{"compound": "K2CuHgF6", "space_group": "I4/m", "method": "r²SCAN", "N_v at 300 K [cm^-3]": 7.9e+19, "energy separation to the next valence band of the same spin [eV]": 1.01, "energy distance to the opposite-spin VBM [eV]": 0.46}
{"compound": "NaMn2Cr3S8", "space_group": "R3m", "method": "r²SCAN", "N_v at 300 K [cm^-3]": 1.2e+19, "energy separation to the next valence band of the same spin [eV]": 0.01, "energy distance to the opposite-spin VBM [eV]": 0.41}
{"compound": "Cs2NaGdI6", "space_group": "Fm-3m", "method": "r2SCAN+rVV10", "N_v at 300 K [cm^-3]": 2.7e+20, "energy separation to the next valence band of the same spin [eV]": 0.00, "energy distance to the opposite-spin VBM [eV]": 0.01}
{"compound": "GaCrNbO6", "space_group": "P4_2nm", "method": "r2SCAN+U", "N_v at 300 K [cm^-3]": 8.9e+19, "energy separation to the next valence band of the same spin [eV]": 0.00, "energy distance to the opposite-spin VBM [eV]": 0.25}
{"compound": "C3H8CuN2O4", "space_group": "P2_1/c", "method": "r2SCAN+rVV10", "N_v at 300 K [cm^-3]": 1.1e+21, "energy separation to the next valence band of the same spin [eV]": 0.00}
{"compound": "Co3(AsO4)2", "space_group": "I-4", "method": "r2SCAN+U", "N_v at 300 K [cm^-3]": 1e+21, "energy separation to the next valence band of the same spin [eV]": 0.00, "energy distance to the opposite-spin VBM [eV]": 0.00}